DFT results

1. CuSiO₃ (No. 51): r²SCAN (remark: not the ground state) magnetization M 0.20 μB per atom
2. ThHf₆ZrO₁₆ (No. 111): r²SCAN magnetization M 0.00 μB per atom
3. Sr₂MnAlTe₅ (No. 36): r2SCAN+rVV10 magnetization M 0.44 μB per atom
4. Co4N (Pm-3m): WC magnetization M 1.24 μB per atom
5. HfTiSe₃ (No. 163): r2SCAN+rVV10 magnetization M 0.00 μB per atom
6. Tc₅Si₃ (No. 140): PBEsol magnetization M 0.00 μB per atom
7. Ni₃Co₄Pt₃ (No. 156): LDA magnetization M 0.97 μB per atom
8. Ti₂RuO₅ (No. 14): r2SCAN+U magnetization M 0.00 μB per atom
9. Ta₄V₂Si₃C₃ (No. 15): r²SCAN magnetization M 0.00 μB per atom
10. NiAgC4N4 (Cmcm): PBEsol+SOC magnetization M 0.10 μB per atom
11. LiAl₃SnSb₂ (No. 44): HSEsol magnetization M 0.00 μB per atom
12. RbGdCdTe₃ (No. 63): r2SCAN+rVV10 magnetization M 0.00 μB per atom
13. NaPu₂F₆ (No. 139): r²SCAN magnetization M 0.00 μB per atom
14. Sr4Cr3O10 (I4/mmm), +0.8% biaxial strain in the (001) plane: PBEsol (remark: not the ground state) magnetization M 0.35 μB per atom
15. metacinnabar (HgS): HSE06+D3 magnetization M 0.00 μB per atom
16. CuSc₂Te₂F₄ (No. 99): r2SCAN+rVV10 magnetization M 0.00 μB per atom
17. Gd₂H₂BrCl₃ (No. 156): r2SCAN+rVV10 magnetization M 0.00 μB per atom
18. Ta₂FeRh₉ (No. 123): r²SCAN magnetization M 0.33 μB per atom
19. K2PuCl4F2 (P-1): r2SCAN+U magnetization M 0.44 μB per atom
20. LiAgMn2Br6 (R3): r2SCAN+U+rVV10 magnetization M 0.00 μB per atom
21. MnPtAsO₆ (No. 163): r2SCAN+rVV10 magnetization M 0.44 μB per atom
22. FePt₆Ni (No. 123): PBEsol+SOC magnetization M 0.58 μB per atom
23. Ru₃Ga₂Sb₅ (No. 217): r2SCAN+rVV10 magnetization M 0.00 μB per atom
24. Ti₂Co₃Al (No. 123), (001) in-plane biaxial strain of -2.25%: PBEsol (remark: doubtful) magnetization M 0.15 μB per atom
25. ScAlNb₂Te₆ (No. 14): r2SCAN+rVV10 (remark: the magnetic order is undecided) magnetization M 0.03 μB per atom
26. Ce3Si6N11 (P4bm): r²SCAN magnetization M 0.15 μB per atom
27. ZnSnAsP (No. 9): r2SCAN+rVV10 magnetization M 0.00 μB per atom
28. K2NiF4-type Sr₂FeO₄: r2SCAN+U magnetization M 0.57 μB per atom
29. Zr₅TiAl₃ (No. 193): r²SCAN magnetization M 0.00 μB per atom
30. MnGa4 (Im-3m): revTPSS (remark: in its own antiferromagnetic order) magnetization M 0.00 μB per atom
31. Ag₃Ni₂O₄ (No. 194): r2SCAN+U magnetization M 0.00 μB per atom
32. Mo₃Cr₃Ga₂ (No. 155): r²SCAN magnetization M 0.09 μB per atom